crystal & functional & remark & result \\
\hline
amorphous La₁₆.₂Te₁₉.₈O₆₄ & r2SCAN+rVV10 & a learned potential made the glass & harmonic heat capacity (100 K) 0.184 J/(g K); harmonic heat capacity (150 K) 0.247 J/(g K); harmonic heat capacity (200 K) 0.292 J/(g K); harmonic heat capacity (250 K) 0.324 J/(g K); harmonic heat capacity (300 K) 0.347 J/(g K); harmonic heat capacity (400 K) 0.377 J/(g K) \\
amorphous iron-cobalt-hafnium-zirconium (46 at.% Fe, 35 at.% Co, 10 at.% Hf and 9 at.% Zr) & r2SCAN meta-GGA & a learned potential made the glass; some cells are partly ordered & harmonic heat capacity (500 K) 0.334 J/(g K); harmonic heat capacity (600 K) 0.337 J/(g K) \\
an amorphous solid of 24.0% Y2O3, 21.0% Al2O3, 55.0% SiO2 by moles & r2SCAN+rVV10 & a learned potential made the glass & harmonic heat capacity (100 K) 0.224 J/(g K); harmonic heat capacity (150 K) 0.349 J/(g K); harmonic heat capacity (200 K) 0.450 J/(g K); harmonic heat capacity (250 K) 0.532 J/(g K); harmonic heat capacity (300 K) 0.596 J/(g K); harmonic heat capacity (400 K) 0.688 J/(g K) \\
amorphous germanium-arsenic-selenium (38 at.% Ge, 21 at.% As and 41 at.% Se) & r2SCAN+rVV10 & a learned potential made the glass & harmonic heat capacity (100 K) 0.223 J/(g K); harmonic heat capacity (150 K) 0.270 J/(g K); harmonic heat capacity (200 K) 0.293 J/(g K); harmonic heat capacity (250 K) 0.305 J/(g K); harmonic heat capacity (300 K) 0.312 J/(g K); harmonic heat capacity (400 K) 0.319 J/(g K) \\
amorphous Si51Al27Ca22 oxide & r2SCAN+rVV10 & a learned potential made the glass & harmonic heat capacity (500 K) 0.948 J/(g K); harmonic heat capacity (600 K) 1.00 J/(g K) \\
amorphous In64Zn23W13 oxide & r2SCAN+rVV10 & a learned potential made the glass & harmonic heat capacity (500 K) 0.423 J/(g K); harmonic heat capacity (600 K) 0.436 J/(g K) \\
amorphous Ta₁₄.₂Hf₁₀.₃Y₇.₇O₆₇.₇ & r2SCAN+rVV10 & a learned potential made the glass & harmonic heat capacity (100 K) 0.132 J/(g K); harmonic heat capacity (150 K) 0.194 J/(g K); harmonic heat capacity (200 K) 0.242 J/(g K); harmonic heat capacity (250 K) 0.278 J/(g K); harmonic heat capacity (300 K) 0.305 J/(g K); harmonic heat capacity (400 K) 0.339 J/(g K) \\
amorphous Si₃₇O₄₀.₉N₂₂ & r2SCAN+rVV10 & a learned potential made the glass & harmonic heat capacity (100 K) 0.213 J/(g K); harmonic heat capacity (150 K) 0.365 J/(g K); harmonic heat capacity (200 K) 0.499 J/(g K); harmonic heat capacity (250 K) 0.614 J/(g K); harmonic heat capacity (300 K) 0.713 J/(g K); harmonic heat capacity (400 K) 0.863 J/(g K) \\
amorphous Ge24S50Te26 & r2SCAN+rVV10 & a learned potential made the glass & harmonic heat capacity (100 K) 0.220 J/(g K); harmonic heat capacity (150 K) 0.274 J/(g K); harmonic heat capacity (200 K) 0.307 J/(g K); harmonic heat capacity (250 K) 0.327 J/(g K); harmonic heat capacity (300 K) 0.339 J/(g K); harmonic heat capacity (400 K) 0.354 J/(g K) \\
amorphous Hf93Ge7 oxide & r2SCAN+rVV10 & a learned potential made the glass & harmonic heat capacity (500 K) 0.328 J/(g K); harmonic heat capacity (600 K) 0.339 J/(g K) \\
amorphous Hf₂₀.₅Zr₇.₆Y₅.₇Si₄.₂O₄₀.₄N₂₁.₇ & r2SCAN+rVV10 & a learned potential made the glass & harmonic heat capacity (500 K) 0.372 J/(g K); harmonic heat capacity (600 K) 0.385 J/(g K) \\
amorphous Al56Si30La14 oxide & r2SCAN+rVV10 & a learned potential made the glass & harmonic heat capacity (500 K) 0.789 J/(g K); harmonic heat capacity (600 K) 0.831 J/(g K) \\
amorphous (Zr₀.₇Ti₀.₃)O₂ & r2SCAN+rVV10 & a learned potential made the glass & harmonic heat capacity (100 K) 0.187 J/(g K); harmonic heat capacity (150 K) 0.302 J/(g K); harmonic heat capacity (200 K) 0.392 J/(g K); harmonic heat capacity (250 K) 0.459 J/(g K); harmonic heat capacity (300 K) 0.508 J/(g K); harmonic heat capacity (400 K) 0.569 J/(g K) \\
amorphous tin-antimony-tellurium (10 at.% Sn, 14 at.% Sb and 76 at.% Te) & r2SCAN+rVV10 & a learned potential made the glass & harmonic heat capacity (500 K) 0.197 J/(g K); harmonic heat capacity (600 K) 0.197 J/(g K) \\
amorphous germanium-antimony-tellurium (19 at.% Ge, 49 at.% Sb and 32 at.% Te) & r2SCAN+rVV10 & a learned potential made the glass & harmonic heat capacity (500 K) 0.216 J/(g K); harmonic heat capacity (600 K) 0.217 J/(g K) \\
amorphous Zr₂₂Si₈Ba₄.₉O₆₅ & r2SCAN+rVV10 & a learned potential made the glass & harmonic heat capacity (100 K) 0.189 J/(g K); harmonic heat capacity (150 K) 0.286 J/(g K); harmonic heat capacity (200 K) 0.361 J/(g K); harmonic heat capacity (250 K) 0.418 J/(g K); harmonic heat capacity (300 K) 0.460 J/(g K); harmonic heat capacity (400 K) 0.517 J/(g K) \\
amorphous Si37B35Al28 oxide & r2SCAN+rVV10 & a learned potential made the glass & harmonic heat capacity (100 K) 0.288 J/(g K); harmonic heat capacity (150 K) 0.445 J/(g K); harmonic heat capacity (200 K) 0.580 J/(g K); harmonic heat capacity (250 K) 0.696 J/(g K); harmonic heat capacity (300 K) 0.795 J/(g K); harmonic heat capacity (400 K) 0.947 J/(g K) \\
amorphous indium-germanium-arsenic-selenium (10 at.% In, 23 at.% Ge, 35 at.% As and 32 at.% Se) & r2SCAN+rVV10 & a learned potential made the glass & harmonic heat capacity (100 K) 0.216 J/(g K); harmonic heat capacity (150 K) 0.260 J/(g K); harmonic heat capacity (200 K) 0.280 J/(g K); harmonic heat capacity (250 K) 0.291 J/(g K); harmonic heat capacity (300 K) 0.297 J/(g K); harmonic heat capacity (400 K) 0.304 J/(g K) \\
amorphous Si95Al5 oxynitride with 33% N & r2SCAN+rVV10 & a learned potential made the glass & harmonic heat capacity (500 K) 0.967 J/(g K); harmonic heat capacity (600 K) 1.03 J/(g K) \\
amorphous antimony-selenium (11 at.% Sb and 89 at.% Se) & r2SCAN+rVV10 & - & harmonic heat capacity (500 K) 0.294 J/(g K); harmonic heat capacity (600 K) 0.295 J/(g K) \\
amorphous Al₂₃Y₁₃.₆Sr₆O₅₀.₅N₆.₉ & r2SCAN+rVV10 & a learned potential made the glass & harmonic heat capacity (500 K) 0.667 J/(g K); harmonic heat capacity (600 K) 0.693 J/(g K) \\
amorphous Sn₁₉.₁Zn₆.₈In₆.₄Ga₅.₃O₆₂.₅ & r2SCAN+rVV10 & a learned potential made the glass & harmonic heat capacity (500 K) 0.465 J/(g K); harmonic heat capacity (600 K) 0.480 J/(g K) \\
amorphous germanium-arsenic-tellurium (23 at.% Ge, 42 at.% As and 35 at.% Te) & r2SCAN+rVV10 & a learned potential made the glass & harmonic heat capacity (500 K) 0.264 J/(g K); harmonic heat capacity (600 K) 0.266 J/(g K) \\
amorphous Fe₂NiP & r2SCAN meta-GGA & a learned potential made the glass & harmonic heat capacity (100 K) 0.253 J/(g K); harmonic heat capacity (150 K) 0.346 J/(g K); harmonic heat capacity (200 K) 0.398 J/(g K); harmonic heat capacity (250 K) 0.428 J/(g K); harmonic heat capacity (300 K) 0.446 J/(g K); harmonic heat capacity (400 K) 0.467 J/(g K) \\
amorphous Si47Te27Se26 & r2SCAN+rVV10 & a learned potential made the glass & harmonic heat capacity (500 K) 0.349 J/(g K); harmonic heat capacity (600 K) 0.354 J/(g K) \\
amorphous Al₁₉.₂Hf₁₉.₂O₅₀.₅N₁₁.₁ & r2SCAN+rVV10 & a learned potential made the glass & harmonic heat capacity (500 K) 0.439 J/(g K); harmonic heat capacity (600 K) 0.458 J/(g K) \\
amorphous In46Ga24Zn20Sn10 oxide & r2SCAN+rVV10 & a learned potential made the glass & harmonic heat capacity (500 K) 0.470 J/(g K); harmonic heat capacity (600 K) 0.484 J/(g K) \\